Ba2NiO4 [I4/mmm] by r²SCAN → calculated density 6.48 g cm⁻³, E_hull (compound itself excluded from the hull) 100 meV/atom, cohesive energy per atom 4.96 eV/atom, electronic DOS g(E_F) 0.65 per eV per atom
BaMo6Te8 [R-3] by r2SCAN+rVV10 → Ba 5d PDOS at E_F (states/eV/Ba atom) 0.10, Mo 4d PDOS at E_F (states/eV/Mo atom) 0.55, Te 5s PDOS at E_F (states/eV/Te atom) 0.009, Te 5p PDOS at E_F (states/eV/Te atom) 0.32
La3ZnAlS7 [P6_3] by r²SCAN → 11 component of the elastic stiffness tensor in Voigt notation 112 GPa, 12 component of the elastic stiffness tensor in Voigt notation 34.8 GPa, 13 component of the elastic stiffness tensor in Voigt notation 47.5 GPa, 33 component of the elastic stiffness tensor in Voigt notation 64.6 GPa, 44 component of the elastic stiffness tensor in Voigt notation 32.7 GPa
MoNi3Pd4 [P-4m2] by r2SCAN+rVV10 → density of electronic states g(E) within roughly 0.4 eV on either side of the Fermi level 1.194 states/eV per atom
Cd2ZnO3 [Cc] by r²SCAN → calculated minimum direct band gap 0.220 eV
Zr4PtAl [I422] by r²SCAN → formation energy -0.59 eV/atom
C5H10ClN3 [P21/c] by HSE06 → calculated smallest direct band-gap energy E_g,dir 5.97 eV, calculated electronic band gap E_g with SOC included 5.55 eV
Sc8C2N3 [C2/m] by r²SCAN → resistivity–mean free path product along the worst axis 59.7 ×10⁻¹⁶ Ω m²
Ni4GaAl3 [P4/mmm] by r²SCAN → calculated density 6.81 g cm⁻³, E_hull (compound itself excluded from the hull) 12 meV/atom, cohesive energy per atom 4.62 eV/atom, electronic DOS g(E_F) 0.40 per eV per atom
AgMn2InTe4 [I-42m] by r2SCAN+rVV10 → magnetic moment per atom 0.00 Bohr magnetons per atom
Rb2Np(PO4)2 [P-3] by r2SCAN+U → opposite-spin valence band edge below the VBM 0.87 eV, opposite-spin conduction band edge above the CBM 0.43 eV
Mn3Os13 [Amm2] by r²SCAN → magnetic moment per atom 0.12 Bohr magnetons per atom
Sc4Zn3Al [R-3m] by r²SCAN → ε_2^inter(3 eV) 13, ε_2^inter(5 eV) 7.6
CoGeTe3 [R-3] by r2SCAN+rVV10 → modulus of rigidity 20.5 GPa, elastic modulus (E) 52.1 GPa, Poisson's ratio 0.27, calculated density 6.65 g cm⁻³, K 26.7 GPa, A^U 7.0
ZrTi4Co [P4/mmm], (110) surface plane, d_slab = 6.3 Å by PBEsol → mean nearest-neighbour (NN) spacing 2.611 Å, height difference between the highest and lowest nuclei in the film 4.104 Å, separation of the closest pair of atoms 2.394 Å
La4RhAsTe2 [P2/m] by r2SCAN+rVV10 → calculated density 6.60 g cm⁻³
Co6RhPt [P-6m2] by r²SCAN → absorption cross section per unit volume of a small sphere in water from 400 to 700 nm 9.5 μm²/μm³, absorption cross section per unit volume of a small sphere in water from 700 to 1350 nm 3.2 μm²/μm³
Rb2XeF8 [Imm2] by HSE06 → calculated smallest direct band-gap energy E_g,dir 4.53 eV, calculated electronic band gap E_g with SOC included 4.11 eV, calculated minimum direct band gap with spin-orbit coupling 4.24 eV
α-B2O3 [P3_121], absolute temperature 600 K by r²SCAN → 50% thermal conductivity accumulation frequency at 100 nm grain size 169 1/cm, 90% thermal conductivity accumulation frequency at 100 nm grain size 794 1/cm
ferroelectric LiTaO3 [R3c], point defect Li_{Ta} by HSE06 → (0/-4) CTL above the VBM 2.05 eV, (0/-4) CTL below the CBM 3.36 eV
Y2FeS4 [Cm] by r2SCAN+rVV10 → maximum local magnetic moment 2.89 Bohr magnetons, J_s 0.00 T
CaCoSi2O6 [C2/c], absolute temperature 300 K by r2SCAN+U → lattice thermal conductivity along the a axis within a single 100 nm grain 4.2 W/m-K, κ_L along b in a single 100 nm grain 3.6 W/m-K, phonon thermal conductivity in the c direction inside one 100 nm grain 7.4 W/m-K
ZrIr3B [Pm-3m] by PET-OMat-S (machine-learned potential) → formation energy -0.57 eV/atom
Ba2CaB2Se4S2 [P-1] by HSE06 → average nearest-neighbor distance for selenium atoms 1.951 Å